First-principles data

Calculations on SnVO4 in Cmmm (start: r²SCAN) with G0W0@r²SCAN yield a QP gap E$_{g}$ from r2SCAN-based G0W0 of 1.46 eV, a smallest same-spin direct gap from G0W0 on top of r²SCAN of 1.57 eV, an exchange splitting of the conduction band minimum from G0W0 on top of r2SCAN of 0.64 eV and a spin splitting ΔE$_{VBM}$ (G₀W₀/r²SCAN) of 1.58 eV.
When Mn2ZnO4 (I41/amd) is measured, the band gap is 1.7 eV (spinel, p-type). Calculations on hetaerolite (Mn$_{2}$ZnO$_{4}$) (start: r²SCAN) with G0W0@r²SCAN yield a QP gap E$_{g}$ from r2SCAN-based G0W0 of 2.55 eV, a smallest same-spin direct gap from G0W0 on top of r²SCAN of 2.64 eV, an exchange splitting of the conduction band minimum from G0W0 on top of r2SCAN of 0.00 eV and a spin splitting ΔE$_{VBM}$ (G₀W₀/r²SCAN) of 0.00 eV.